Simulation summary

When TaNbWSi6 (Fmm2) is calculated with PET-MAD-S 1.6 (machine-learned potential), the unit cell volume (36 atoms) is 505.4 Å³ and the volume per atom is 14.04 Å³.
When YSc2Al2N5 (C2/m) is calculated with DFT-PBE, the unit cell volume (20 atoms) is 221.1 Å³.
We ran PET-OMat-S (machine-learned potential) on La4Zn3Cu (Pmm2) and found that its cell volume (Z = 1) is 211.7 Å³.
When cubic SrF2 (Fm-3m) is calculated with DFT-PBE, the cell volume (12 atoms) is 200.1 Å³.
We ran DFT-r2SCAN on TaCo2 (C2/m) (remark: doubtful: it relaxed to a cell whose proportions differ from the given one's by over 8%) and found that its volume of the conventional unit cell is 154.8 Å³ and its number of formula units Z is 4.
We ran DFT-r2SCAN on Sr2La2O5 (Cmce) and found that its unit cell volume (36 atoms) is 574.2 Å³.
We ran DFT (LDA) on SnSiS4 (P-3m1) and found that its volume of the unit cell is 548.6 Å³ and its number of formula units Z is 2.
When NpIrSn (Amm2) is calculated with DFT-r2SCAN, the conventional cell volume is 389.0 Å³, the number of atoms in the cell is 18 and the volume per atom is 21.61 Å³.
When ordered W0.5Mo0.5SSe (P3m1) is calculated with DFT (LDA), the cell volume (6 atoms) is 109.4 Å³.
When RhPS (Pca21) is calculated with r²SCAN+rVV10, the volume of the conventional unit cell (Z = 4) is 180.5 Å³.
When In2Ag2Au2BiSb (Amm2) is calculated with PET-OMAD-S (machine-learned potential), the unit cell volume is 691.7 Å³, the number of formula units Z is 4 and the volume per atom is 21.62 Å³.
We ran DFT-PBEsol on BaGa2SnO6 (R32) and found that its unit cell volume (hexagonal axes) is 354.4 Å³ and its number of formula units Z is 3.
We ran PET-OMat-S (machine-learned potential) on Pt2GeSi (Pmc21) and found that its cell volume V is 128.7 Å³ and its number of formula units Z is 2.
When PbCuF6 (P-1) is calculated with DFT-r2SCAN, the cell volume V (Z = 1) is 110.4 Å³.
We ran MACE-MPA-0 (machine-learned potential) on Co3Pt2Ni3 (P4mm) and found that its conventional cell volume (Z = 1) is 98.31 Å³ and its volume per atom is 12.29 Å³.
We ran vdW-DF-cx on Cs2LiInF6 (P-3m1) and found that its volume of the unit cell is 182.5 Å³ and its number of formula units Z is 1.
We ran GFN1-xTB (tight binding) on HfGeSi4N8 (F-43m) and found that its unit cell volume is 553.6 Å³ and its number of formula units Z is 4.
We ran r²SCAN+rVV10 on KSiPTe (Cc) and found that its unit-cell volume (16 atoms) is 479.8 Å³.
When Sr3B2S6 (C2/c) is calculated with r²SCAN+rVV10, the unit cell volume (Z = 4) is 1011 Å³ and the volume per atom is 22.98 Å³.
When Y3Sc2AlN6 (C2/m) is calculated with PET-OMat-S (machine-learned potential), the unit-cell volume is 304.1 Å³ and the number of formula units Z is 2.
We ran EAM (force field) on Mo7Pt (P4/mmm) and found that its cell volume V (Z = 1) is 125.3 Å³.
We ran DFT-PBEsol on Zn2MgSi2O7 (P-42_1m) and found that its cell volume V is 285.7 Å³ and its number of formula units Z is 2.
When Mn7ZnO12 (R-3) is calculated with PBE+U, the cell volume (hexagonal axes) is 624.6 Å³ and the number of formula units Z is 3.
We ran DFT-PBEsol on CoPd3 (R-3m) and found that its unit cell volume (hexagonal axes) is 164.2 Å³, its number of atoms in the cell is 12 and its volume per atom is 13.68 Å³.